Calculated properties

Mo₂Ru₅SiB₂ in P4/mbm, Ru-99 Moessbauer spectrometry | r2SCAN | mean IS (vs. metallic Ru): -0.19 mm/s